Computed values

## ZrPdPtSi2 (I-4m2)
r2SCAN results
reflectance at 589 nm: 50.90 %
refractive index at 589 nm: 2.992
extinction coefficient at 589 nm: 2.905
refractive index at 193 nm: 1.923
extinction coefficient at 193 nm: 2.109

## KYTe2 (P-3m1)
AM05 results
volume: 35.4 Å³ per atom

## BaSr2GaO4F (I4/mcm)
r2SCAN results
electronic permittivity: 3.44
ionic permittivity: 10.8
refractive index: 1.85
birefringence: 0.001
reflectance below the gap: 0.089
electronic polarisability: 14.6 Å³ per formula unit

## NaSr3Br7 (Cmcm)
r2SCAN+rVV10 results
mean Bader charge (Na): 0.88 e
mean Bader charge (Sr): 1.61 e
mean Bader charge (Br): -0.82 e

## PtAu2Zn (P4/mmm)
HSE06 results
lowest optical phonon at the zone centre (negative if imaginary): 85.51 cm⁻¹

## BiIrO4 (P2_1/c)
r2SCAN results
remark: the magnetic order is undecided
net magnetic moment: 0.00 μB per atom

## C4H16N10O6S (P-1)
r2SCAN+rVV10 shifted to the HSE06 gap results
refractive index at 589 nm (at 3° from b): 1.50
refractive index at 589 nm (at 35° from a): 1.71
refractive index at 589 nm (at 27° from c): 1.74

## La2CoGa (P2_1/m)
r2SCAN results
electrons per atom (filled shells, Ga 4s): 1.3
band centre from the Fermi level (filled shells, Ga 4s): -6.20 eV
electrons per atom (filled shells, Ga 4p): 2.2
band centre from the Fermi level (filled shells, Ga 4p): -1.80 eV

## GeTe2 (P42/nmc)
r2SCAN+D4 results
volume: 33.0 Å³ per atom

## NbV6Mo5 (Cmmm)
r2SCAN results
formation energy: -0.09 eV per atom

## Mo5B2As (I4/mcm)
r2SCAN results
reflectance (450 nm): 50 %
reflectance (550 nm): 57 %
reflectance (633 nm): 65 %
reflectance (650 nm): 68 %

## ordered Mg0.2Zn0.8S (R3m), on the lattice of MgCd4S5
PET-OMAD-S (machine-learned potential) results
lowest optical phonon at the zone centre (negative if imaginary): 45.35 cm⁻¹

## Ga8Te4SeS3 (Pm), neutral vacant gallium site (Va_Ga) (site 7 of 8), 32-atom cell, from the pure elements
rVV10 results
remark: doubtful
formation energy: 1.84 eV

## Cd2Sn2Sb3As (C2)
r2SCAN + SOC results
remark: The undoped crystal's own electrons and holes change the coefficient by 10 μV/K or more up to 10¹⁹ per cm³ at 300 K, up to 10¹⁹ at 600 K and up to 10²⁰ at 900 K, and the second set's often at heavier doping and lower temperature too. Those values, of which some even have their sign reversed, hang on the gap, and on giving electrons and holes the same relaxation time. r2SCAN usually makes a gap too narrow. HSE06 gives these bands a gap of 0.04 eV
undoped carriers of each sign (300 K): 6.4e+17 per cm³
undoped carriers of each sign (600 K): 2.9e+18 per cm³
undoped carriers of each sign (900 K): 9.6e+18 per cm³

## NaBaP (P4/nmm)
vdW-DF3-opt2 results
formation energy: -0.82 eV per atom

## η-TiNi3
B3LYP results
bulk modulus: 193 GPa

## RhSi (P2_1/c)
HSE06 + SOC results
undoped Seebeck coefficient (300 K): -4 μV/K
undoped Seebeck coefficient (600 K): -6 μV/K
undoped Seebeck coefficient (900 K): -11 μV/K

## CsIn2NpBr6 (R3)
r2SCAN+U results
energy above hull: 50 meV/atom
density: 4.21 g/cm³

## Co7NiSi16 (Fm-3m)
r2SCAN results
remark: without LO-TO splitting
highest zone-center phonon frequency: 398 cm⁻¹

## Ba2NdIrO6 (Fm-3m)
r2SCAN results
bulk modulus: 145 GPa

## Sr2CaPd3Sb4 (P-4m2)
r2SCAN+rVV10 results
states at the Fermi level per eV per atom of its element (Sr 4d): 0.22
states at the Fermi level per eV per atom of its element (Ca 3d): 0.35
states at the Fermi level per eV per atom of its element (Pd 4d): 0.43
states at the Fermi level per eV per atom of its element (Sb 5s): 0.046
states at the Fermi level per eV per atom of its element (Sb 5p): 0.55

## Ba2LaAsO6 (Fm-3m)
r2SCAN results
energy above hull: 78 meV/atom
cohesive energy: 5.56 eV/atom
density: 6.52 g/cm³

## Pm-3m Fe4N(110) on P-3m1 BaMg2P2(0001)
r2SCAN+rVV10 results
remark: this method failed a lab check: work of separation
work of separation: 2.27 J/m²

## Au2Ag8Zn (C2/m)
PET-MAD-S 1.6 (machine-learned potential) results
remark: without LO-TO splitting
highest zone-center phonon frequency: 151 cm⁻¹

## BaTe2(100)/InAs(111)A
r2SCAN+rVV10 results
work of separation: 0.830 J/m²
shortest distance across: 2.75 Å
interface dipole: -0.250 eV

## anatase TiO2 (I4_1/amd), substitutional lanthanum on the titanium site (La_Ti), in the growth that favours it most
r2SCAN with HSE06 band edges results
formation energy with Fermi level at valence band top (charge +2): 3.47 eV
formation energy with Fermi level at valence band top (charge 0): 4.72 eV
formation energy with Fermi level at valence band top (charge -1): 5.79 eV

## ordered AlAs0.5P0.5 (P-4m2)
HSE06 results
calculated band gap: 1.89 eV

## ZrCu2Zn (Fm-3m)
r2SCAN results
shear modulus: 50 GPa
Young's modulus: 133 GPa

## Fr2MnFe(CN)6 (Fm-3m)
r2SCAN results
field gradient's asymmetry (N): 0.00
quadrupole coupling size (N): 2.83 MHz
highest NQR line (N): 2.12 MHz

## tetragonal AgO
PBEsol results
lowest optical phonon at the zone centre (negative if imaginary): 44.61 cm⁻¹
mean lattice thermal conductivity at 300 K: 3.095 W/(m K)
lattice thermal conductivity across the c axis at 300 K: 2.923 W/(m K)
lattice thermal conductivity along the c axis at 300 K: 3.437 W/(m K)
mean lattice thermal conductivity at 300 K with a single isotope of each element: 3.113 W/(m K)

## Gd4B4O11F2 (C2/c)
r2SCAN results
hole mass (along a): 2.5 m_e
hole mass (along b): 8.2 m_e
hole mass (along c): 38 m_e

## kravtsovite (PdAg2S), holes
r2SCAN + SOC results
remark: The undoped crystal's own electrons and holes change the coefficient by 10 μV/K or more up to 10²¹ per cm³ at 300 K, up to 10²¹ at 600 K and up to 10²¹ at 900 K, and the second set's often at heavier doping and lower temperature too. Those values, of which some even have their sign reversed, hang on the overlap, and on giving electrons and holes the same relaxation time. r2SCAN can close a real gap. HSE06 gives these bands no gap
Seebeck coefficient at 900 K (doping 1e+18 per cm³): -7 μV/K
Seebeck coefficient at 900 K (doping 1e+19 per cm³): -7 μV/K
Seebeck coefficient at 900 K (doping 1e+20 per cm³): -6 μV/K
Seebeck coefficient at 900 K (doping 1e+21 per cm³): 5 μV/K